Computed values

formula  space group  method  paramagnet's gap by DMFT [eV]  mass enhancement by DMFT  electronic heat capacity coefficient γ by DMFT, per formula unit [mJ/(mol K²)]  instantaneous local moment by DMFT [μB]  lasting local moment by DMFT [μB]
Zr2Ru5Si3  Cmc2_1  PBEsol+DMFT at 600 K with a fixed double counting, paramagnetic  0.0  1.10  18.7  1.495  0.11